Simulation summary

r2SCAN predicts that zircon-type CrYO<sub>4</sub> has an atomisation energy per atom of 5.98 eV per atom.